First-principles data

We ran r2SCAN with HSE06 band edges on Ti3Pt on Ge(110) (remark: this method failed its lab check) and found that its Schottky barrier to the conduction band is 0.60 eV and its Schottky barrier to the valence band is 0.06 eV.
When SiC in No. 156 is calculated with PBEsol, the electronic DOS in a window of about ±0.2 eV centered on the Fermi energy is 0.201 states/eV per atom.
We ran r2SCAN on Cu₃TiS₄ (copper titanium sulfide) in No. 215 and found that its E_f is -0.75 eV/atom.
We ran r2SCAN+U+rVV10 on Tl₂VBr₅Cl in No. 107 and found that its conduction-band effective mass is 2.30 m_0.
When the La-Pd-Bi compound LaPd₄Bi in No. 216 is calculated with r2SCAN, the imaginary part of the interband dielectric function at 0.5 eV is 65, the imaginary part of the interband dielectric function at 0.75 eV is 23, the imaginary part of the interband dielectric function at 1 eV is 41, the imaginary part of the interband dielectric function at 1.25 eV is 32, the imaginary part of the interband dielectric function at 1.5 eV is 24 and the imaginary part of the interband dielectric function at 2 eV is 20.
When LiZr3In4 in P4/mmm is calculated with r2SCAN, the unscreened Drude plasma frequency ħω_p is 4.49 eV, the lowest principal unscreened plasma frequency is 3.06 eV, the lowest plasmon energy is 13.99 eV, the solar absorptivity of the opaque material is 46 %, the T_lum (film thickness 10 nm) is 24 % and the hyperbolic bandwidth is 0.00 eV.
We ran HSE06 on the Mo-Au-Al compound MoAu₆Al in No. 123 (remark: not the ground state) and found that its E_f is 0.10 eV/atom.
We ran time-dependent r2SCAN on Os₂IrB₆ (osmium iridium boride) in No. 59 and found that its main peak position of the TDDFT energy-loss function is 28.3 eV.